Simulation summary

| Crystal | Symmetry | Method | Result |
|---|---|---|---|
| ScCoRu$_{2}$C | #123 | r²SCAN | electric field gradient V$_{zz}$ at C 0.27 ×10²¹ V/m²; (V$_{xx}$ − V$_{yy}$)/V$_{zz}$ at the C site 0.00 |
| Sc$_{2}$CoGeSi | #12 | r²SCAN | electric field gradient V$_{zz}$ at Co 4.35 ×10²¹ V/m²; (V$_{xx}$ − V$_{yy}$)/V$_{zz}$ at the Co site 0.50; absolute value of the nuclear quadrupole coupling constant of cobalt 44.2 MHz; maximum cobalt nuclear quadrupole resonance (NQR) frequency 9.22 MHz; electric field gradient V$_{zz}$ at Ge 9.82 ×10²¹ V/m²; (V$_{xx}$ − V$_{yy}$)/V$_{zz}$ at the Ge site 0.19 |
| CrVO4-type thallic phosphate | - | r²SCAN | electric field gradient V$_{zz}$ at Tl -23.4 ×10²¹ V/m²; (V$_{xx}$ − V$_{yy}$)/V$_{zz}$ at the Tl site 0.54; electric field gradient V$_{zz}$ at P -1.18 ×10²¹ V/m²; (V$_{xx}$ − V$_{yy}$)/V$_{zz}$ at the P site 0.28 |
| Sr$_{4}$AuBi$_{2}$Sb$_{2}$ | #12 | r²SCAN+rVV10 | electric field gradient V$_{zz}$ at Sr 3.37 ×10²¹ V/m²; (V$_{xx}$ − V$_{yy}$)/V$_{zz}$ at the Sr site 0.69; absolute value of the nuclear quadrupole coupling constant of strontium 24.8 MHz; maximum strontium nuclear quadrupole resonance (NQR) frequency 3.97 MHz; electric field gradient V$_{zz}$ at Bi 82.8 ×10²¹ V/m²; (V$_{xx}$ − V$_{yy}$)/V$_{zz}$ at the Bi site 0.98 |